First-principles data

Calculations on interstitial H in Ca2ZnAs2 (Cmc2_1, No. 36) with r2SCAN+rVV10, against HSE06's band edges yield a donor ionisation energy (EC − ED) of 0.97 eV, an EA − EV of 0.57 eV, a deepest defect level measured from the nearest band edge of 0.57 eV and an E_f(H_i⁺, EF = E_VBM) of 0.92 eV. With r2SCAN+U, we obtain for Fe2Sc2O7 (Fd-3m) an ε″ (interband, 0.5 eV) of 5.6, an ε″ (interband, 0.75 eV) of 10, an ε″ (interband, 1 eV) of 7.5, an ε″ (interband, 1.25 eV) of 8.3, an ε″ (interband, 1.5 eV) of 3.9 and an ε″ (interband, 2 eV) of 3.2. Calculations on Bi2Cu2ScO4Se2 (I4/mmm, No. 139) with r2SCAN+rVV10 yield an unscreened Drude plasma energy of 1.92 eV, a lowest of the three principal unscreened plasma energies of 0.46 eV, an energy of the lowest plasmon mode of 1.18 eV, a width of the transparent region above the plasmon frequency of 0.60 eV, an absorptance averaged over the solar spectrum in the opaque limit of 70 % and a luminous transmittance of a 10 nm thick film of 74 %. Calculations on Gd2Te4SO14 (P-1, No. 2) with r2SCAN meta-GGA yield a magnetic moment of 0.00 μB/atom.